First-principles data

r²SCAN+rVV10 predicts that α-LaS2 (P2_1/c, monoclinic) has a unit cell volume (Z = 4) of 276.5 Å³.
r2SCAN meta-GGA predicts that CaY3Ge3 (R3c) has a unit cell volume (hexagonal axes, Z = 6) of 1054 Å³ and a volume per atom of 25.09 Å³.
r²SCAN+rVV10 gives Be2Sn2AsP3 (C2, monoclinic) a unit cell volume of 324.6 Å³, a number of formula units Z of 2 and a volume per atom of 20.29 Å³.
PET-OMAD-S (machine-learned potential) predicts that La2RuAlO6 (P4/mmm) has a unit cell volume (10 atoms) of 115.6 Å³ and a volume per atom of 11.56 Å³.
rev-vdW-DF2 gives the lead zinc bismuth chloride PbZnBiCl (P-6m2, hexagonal) a unit cell volume of 223.6 Å³ and a number of formula units Z of 2.
r2SCAN meta-GGA predicts that Zr8C4O3 (C2/m, monoclinic) has a unit cell volume (Z = 2) of 403.2 Å³.
DFT (PBEsol) gives the aluminum indium gallium oxide AlInGa2O6 (R3, rhombohedral) a unit cell volume (hexagonal axes, 30 atoms) of 301.6 Å³.
PET-MAD-S 1.6 (machine-learned potential) predicts that ordered Mg0.75Cd0.25O (Pm-3m, cubic) has a unit cell volume of 84.52 Å³ and a number of atoms in the cell of 8.
MACE-MPA-0 (machine-learned potential) gives Hf2ZnAl intermetallic (P4/mmm, tetragonal) a unit cell volume of 73.54 Å³ and a number of atoms in the cell of 4.
SevenNet-0 (machine-learned potential) gives the hafnium selenide HfSe (P-6m2, hexagonal) a unit cell volume of 39.19 Å³ and a number of formula units Z of 1.
rigid-ion Morse (force field) predicts that ordered Zr0.5Ti0.5O2 (P-42_1m, tetragonal) has a unit cell volume of 139.4 Å³ and a number of atoms in the cell of 12.
r2SCAN meta-GGA gives Li8CrMn2Si6F6 (I4/mmm, tetragonal) a unit cell volume of 465.1 Å³, a number of atoms in the cell of 46 and a volume per atom of 10.11 Å³.